DFT results

Formula, Symmetry, Case, Functional, Remark, Calculated E_g [eV], experimental value
GaN (gallium nitride), -, -, evGW0, -, 3.7, band gap 3.42 eV (direct)
cubic SnNb3, -, "(110) in-plane biaxial strain of -3%, no out-of-plane cell relaxation", HSE12s, -, 0.0, "unstrained SnNb3 (A15, Pm-3n): band gap 0 eV (a metal, no gap)"
intermetallic Ti2VSn, Cmcm, in the unit cell of Ti2NbSn, DFT (r2SCAN), -, 0.0, -
NaPb2ScO6 (sodium lead scandium oxide), R3, -, DFT (r2SCAN), -, 1.3, -
Bi2TeSCl2, P3m1, -, hybrid DFT (HSE06), -, 1.6, -
intermetallic BaSr2Au6, -, "thin film exposing the (10-10) face, ~7 Å thick ({11-20} of the parent hexagonal lattice)", WC, -, 0.0, -
Sr5PdAg2, Pbam, -, DFT (r2SCAN), -, 0.0, -
Ce2NSCl2, Pmc2_1, -, hybrid DFT (HSE06), -, 0.4, -
MoTaZr2Ba24O32, P4/mmm, -, hybrid DFT (HSE06), -, 1.3, -
BiLa3O4Se3, Amm2, -, DFT (r2SCAN), -, 1.7, -
CaMn3O5, P21/m, -, r2SCAN+U, -, 0.1, -
intermetallic Ca4MgAg, P4/mmm, -, hybrid DFT (HSE06), -, 0.0, -
ZrHfSbAs, P-3m1, "(11-20) slab, thickness t = 5.8 Å", hybrid DFT (HSE06), -, 0.0, -
AgAlSeS, I212121, -, GW (G0W0@r2SCAN), -, 3.0, -
CsYLuF7 (cesium yttrium lutetium fluoride), Amm2, -, DFT (r2SCAN), -, 7.0, -
Cs6MgCl8 (cesium magnesium chloride), Fm-3m, -, hybrid DFT (HSE06), -, 5.5, -
SrCa2N (strontium calcium nitride), R-3m, -, r2SCAN+rVV10, -, 0.0, -
AlIn5P2As4, R3, -, hybrid DFT (HSE06), -, 1.1, -
Mo2ReSSe5, Cm, -0.8% biaxial strain in the (001) plane, HSE06+D3(BJ), -, 0.0, -
Ga4AlInN6 (gallium aluminum indium nitride), Cmmm, -, evGW0@r2SCAN, -, 1.3, -
CsAgBiF6 (cesium silver bismuth fluoride), P1, -, hybrid DFT (HSE06), -, 2.8, -
D03 GaFe3, Fm-3m, +6.75% shear deformation between [001] and [110], DFT (PBEsol), -, 0.0, -
Mo3SSe5, Cm, +1.5% (001) biaxial strain, DFT (r2SCAN), -, 1.0, -
Na2CaUS4 (sodium calcium uranium sulfide), I-4m2, -, DFT (r2SCAN), -, 0.6, -
Rb3LiS2, Ibam, -, hybrid DFT (HSE06), -, 3.0, -
YTiNbO6 (yttrium titanium niobium oxide), P-31c, -, hybrid DFT (HSE06), -, 4.9, -
ordered Mg0.25Hg0.75Se, Pc, -, DFT (r2SCAN), doubtful: the gap is so narrow that the bands may be crossed or inverted, 0.1, -
ordered Sn0.25Si0.75, P2/m, -, hybrid DFT (HSE06), -, 0.3, -
EuI3O9, P21/c, -, hybrid DFT (HSE06), -, 2.7, -
KTlO2 (potassium thallium oxide), R-3m, "(11-20) slab, thickness t = 5.2 Å", mBEEF, -, 1.9, -
Tl2NiVF6 (thallium nickel vanadium fluoride), Fm-3m, -, hybrid DFT (HSE06), -, 2.6, -
BaInI3 (barium indium iodide), P6_3/m, -, hybrid DFT (HSE06), -, 1.3, -